r²SCAN+U predicts that CsCe2Br7 in Pnma has an E(VB) − E(VB−1) in the spin channel of the valence-band maximum of 0.00 eV and an energy separation between the spin-up and spin-down valence-band maxima of 1.17 eV.